Computed values

Formula; Symmetry; Functional; Fermi-level density of states [per eV per atom]
CsRhUS3; Cmcm, no. 63; r2SCAN+rVV10; 0.37
ZrTiMn4; C2/m, no. 12; r2SCAN; 0.52
ScNb2C3; Pnma; r2SCAN; 0.24
Fe5Ir3; Cmmm, no. 65; r2SCAN; 0.30
La2MnAgAs2O2; P-4m2, no. 115; r2SCAN; 0.26
Rb2U2ZrS6; C2/m, no. 12; r2SCAN+rVV10; 0.13
InAl2SnSe6; C2/c, no. 15; r2SCAN+rVV10; 0.22
RbKPb2Bi2; Imm2, no. 44; r2SCAN+rVV10; 0.20
Pd2AuSi4; R-3m; r2SCAN; 0.27
Ba2AgAu6Sn; C2/m; r2SCAN; 0.33
Y6MgZn; I4/mmm; r2SCAN; 0.89
WRuPd; Cmcm; r2SCAN; 0.74
La2MgAlN; P4/mmm, no. 123; r2SCAN; 0.26
Pt3RhTe8; C2/m, no. 12; r2SCAN+rVV10; 0.18
Mn2AsTe; P-6m2, no. 187; r2SCAN; 0.41
Nb3Rh2Pd; P4/mmm, no. 123; r2SCAN; 0.78